Simulation summary

| Formula | Symmetry | Method | Formation energy from the elements [eV atom⁻¹] | lab value |
|---|---|---|---|---|
| Pd2Ca3H7 | I4/mmm | r2SCAN+rVV10 | -0.62 | - |
| ZnCu2Ba | R-3m | DFT (PBEsol) | -0.10 | - |
| TeF4 | P2_12_12_1 | r2SCAN meta-GGA | -2.23 | formation enthalpy -2.1396 eV/atom (298 K) |
| SbBrF2 | Pmn21 | r2SCAN+rVV10 | -1.86 | - |
| double perovskite OsNiBa2O6 | - | r2SCAN meta-GGA | -2.06 | - |
| TiTaRu2 | P4/mmm | SevenNet-l3i5 (machine-learned potential) | -0.58 | - |
| LiCoGa2 | Fm-3m | r2SCAN meta-GGA | -0.22 | - |
| AgLiF6 | R-3 | DFT-LDA | -1.50 | - |